Computed values

Formula  Space group  Case  Theory  Remark  Result
TaCr2N  Cmmm  -  r2SCAN+rVV10  -  volume 11.5 Å³ per atom
anticotunnite Li$_2$O  -  valence-band holes  HSE06 with spin–orbit coupling  -  highest power factor normalised by the relaxation time at 300 K 21 ×10¹⁰ W/(m K² s); highest power factor normalised by the relaxation time at 600 K 48 ×10¹⁰ W/(m K² s); highest power factor normalised by the relaxation time at 900 K 67 ×10¹⁰ W/(m K² s)
At2 Sr2 Te1  No. 164  -  r2SCAN shifted to the HSE06 gap with spin–orbit coupling  -  direct absorption onset at α = 1 μm⁻¹ 3.15 eV; computed absorption threshold measured from the band-gap energy 0.52 eV; direct absorption onset at α = 10 μm⁻¹ 3.36 eV; direct absorption coefficient at 589 nm 0.00 per μm; theoretical maximum power conversion efficiency of a 0.5 μm thick solar cell from direct absorption 2.7 %
ZrTi3Ir4  P4/mmm  -  r²SCAN  -  closest Ti–Ir contact distance 2.63 Å; closest Zr–Ir contact distance 2.87 Å
G-phase MnAl$_{12}$  -  -  r²SCAN  -  per-axis rms displacement of Mn atoms from equilibrium at 298 K 0.065 Å; per-axis rms displacement of Al atoms from equilibrium at 298 K 0.085 Å
Al1 Cu1 S1 Te1  No. 9  -  r²SCAN  -  r.m.s. amplitude of vibration of tellurium parallel to the a axis at 298 K 0.090 Å; √⟨u_b²⟩ of Te at 298 K 0.092 Å; rms thermal displacement of Te atoms parallel to c at 298 K 0.095 Å; r.m.s. amplitude of vibration of sulfur parallel to the a axis at 298 K 0.092 Å; √⟨u_b²⟩ of S at 298 K 0.094 Å; rms thermal displacement of S atoms parallel to c at 298 K 0.089 Å
Ce1 Na5 O4  No. 12  -  r2SCAN+U  -  volume 17.1 Å³ per atom
LiCaSb  Pnma  (001) surface, 16.4 Å film  r²SCAN  -  surface electron affinity (EA) 1.64 eV
K1 O3 Pd1 Sm1  No. 12  -  HSE  4f levels left out  computed minimum direct band gap 2.68 eV
Ga5 Mn1 Ru6  No. 65  -  r²SCAN  -  closest Ru–Ga contact distance 2.56 Å; closest Mn–Ru contact distance 2.60 Å
ordered W$_{0.5}$Mo$_{0.5}$Se$_2$  No. 35  $\mathrm{Re_{W}}$  r2SCAN+rVV10 with HSE06 band edges  -  PL FWHM (300 K, hole capture, initial charge 0) 0.25 eV
Ag2 Cd1 Se2 Si1 Te2  No. 42  free carriers (electrons)  HSE06 with spin–orbit coupling  -  highest power factor normalised by the relaxation time at 300 K 2.0 ×10¹⁰ W/(m K² s); highest power factor normalised by the relaxation time at 600 K 7.6 ×10¹⁰ W/(m K² s); highest power factor normalised by the relaxation time at 900 K 16 ×10¹⁰ W/(m K² s)
Mo1 O6 Sb1 Sr1  No. 163  absolute temperature 300 K  r2SCAN+U  -  median mean free path of heat-carrying phonons 16 nm; median velocity of the phonons responsible for heat conduction 2.8 km/s; median τ$_{ph}$ (heat carriers) 5.9 ps
double perovskite barium manganese tungstate(110) surface  -  outermost layer 2 O, subsurface Ba₂MnWO₂  r2SCAN+U  -  surface relaxation Δz of the outer O atoms (relative to the slab center, outward positive) -0.13 Å
Ca2Au3Zn4Ge  P-4m2  -  r²SCAN  -  occupation n_5d per Au atom 9.8; gold 5d band centre (filled states only, Fermi level at zero) -5.02 eV; occupation n_3d per Zn atom 10; zinc 3d band centre (filled states only, Fermi level at zero) -7.60 eV; occupation n_4s per Ge atom 1.8; germanium 4s band centre (filled states only, Fermi level at zero) -8.46 eV
Bi3 La1 Se6  No. 11  $\mathrm{Mg_{La}}$  HSE  -  charge-state transition level (+/−) referenced to the VBM 0.44 eV; charge-state transition level (+/−) under the CBM 1.14 eV
La1 Mn1 Nb1 O6 Sr1  No. 7  -  r2SCAN+U  -  energy above the ground-state hull 0.0 meV per atom; density ρ 5.90 g cm⁻³
O3 Pd1 S1  No. 12  -  r2SCAN+rVV10  -  energy above the ground-state hull 129 meV per atom; cohesion energy 4.12 eV/atom; density ρ 4.46 g cm⁻³
In2 N1 O1 Zr6  No. 139  -  r²SCAN  -  reflectance (λ = 450 nm) 57 %; reflectance (λ = 550 nm) 54 %; reflectance (λ = 633 nm) 47 %; reflectance (λ = 650 nm) 45 %
Pa1 Rb3 Sb3 Se8  No. 166  -  r2SCAN+rVV10  -  ΔH$_f$ -0.95 eV/atom
Cu3FeSe4  P-43m  -  PBEsol+DMFT  -  long-time d-shell moment in the paramagnet (maximum over sites) 2.355 μB; maximum equal-time d-shell moment 2.701 μB
Sn13 Y5  No. 71  -  r²SCAN  -  interband ε$_2$ at 3 eV 16; interband ε$_2$ at 5 eV 6.7
Fe2 O1 Te3 Zn2  No. 115  -  r2SCAN shifted to the HSE06 gap  -  RI at 589 nm (polarization ⊥ c) 3.35; c-axis refractive index at 589 nm 3.66
O5 Y2 Zr1  No. 62  absolute temperature 600 K  r²SCAN  -  phonon thermal conductivity 3.6 W/(m K); k$_L$ (no isotope scattering) 3.7 W/(m K); κ$_{ph}$ with boundary scattering for 100 nm grains 3.1 W/(m K); phononic thermal diffusivity 1.1 mm²/s; heat capacity at constant volume (C$_v$) 3.29 MJ/(m³ K); heat-capacity-weighted relative anharmonic linewidth (% of phonon frequency) 4.2
Ag3MoO3F3  R3  -  r²SCAN  -  static dielectric constant κ 14.8
Ba2 O1 S3 Ti1  No. 71  -  MACE-MPA-0 (machine-learned potential)  -  volume 23.1 Å³ per atom
Sr2MgGa4Sn3  P-4m2  -  r²SCAN  -  EFG V$_{zz}$ (Sr) -0.55 ×10²¹ V/m²; electric field gradient asymmetry η at the strontium nucleus 0.71; Sr quadrupolar coupling constant C$_Q$ (absolute value) 4.06 MHz; maximum strontium nuclear quadrupole resonance (NQR) frequency 0.648 MHz; EFG V$_{zz}$ (Mg) -0.80 ×10²¹ V/m²; electric field gradient asymmetry η at the magnesium nucleus 0.00
Ag1 O4 Te1  No. 66  -  r²SCAN  -  electron effective mass m$_e$* along the c direction 0.67 m₀; electron effective mass along [010] 5.4 m₀; electron effective mass along [100] 5.8 m₀
orthorhombic CsPbBr3  Pnma  -  r2SCAN shifted to the HSE06 gap with spin–orbit coupling  -  direct absorption onset at α = 1 μm⁻¹ 3.29 eV; computed absorption threshold measured from the band-gap energy 0.10 eV; direct absorption onset at α = 10 μm⁻¹ 3.81 eV; direct absorption coefficient at 589 nm 0.00 per μm; theoretical maximum power conversion efficiency of a 0.5 μm thick solar cell from direct absorption 2.2 %
C3 N6 Sc2  No. 167  -  r²SCAN  -  elastic stiffness C11 92.6 GPa; elastic stiffness C12 51.0 GPa; elastic stiffness C13 71.6 GPa; elastic stiffness C33 366 GPa; elastic stiffness C44 24.2 GPa; elastic stiffness C14 1.9 GPa
C1b MnNiSb  -  (110) facet, terminated by MnNiSb over MnNiSb  r²SCAN  -  mean of the two principal surface stresses (tension positive) 1.1 N/m
K2Pd3Se4  Fddd  -  r2SCAN+rVV10  -  r2SCAN phonon thermal conductivity in the a direction at 300 K from Boltzmann transport theory 1.48 W/(m K); component of the lattice thermal conductivity tensor along b at 300 K (DFT-r2SCAN, BTE) 1.50 W/(m K); c-axis lattice thermal conductivity at 300 K from the Boltzmann transport equation with r2SCAN 0.44 W/(m K); phonon mean free path at which the normalized cumulative κ$_L$ reaches 0.5 (BTE with r2SCAN, T = 300 K) 11.3 nm; lattice contribution to the thermal conductivity at 300 K (directional average, single isotope per element, r2SCAN + BTE) 1.15 W/(m K); four-phonon contribution to the total scattering rate of heat-carrying phonons at 300 K (BTE, r2SCAN) 15.5 %